Calculated properties

Ti5Si2C3 (R-3m); DFT-r2SCAN; cell volume V (hexagonal axes, Z = 3) 370.5 Å³; volume per atom 12.35 Å³
cubic cesium lead trichloride (Pm-3m); PBE+D3(BJ); cell volume V (5 atoms) 185.3 Å³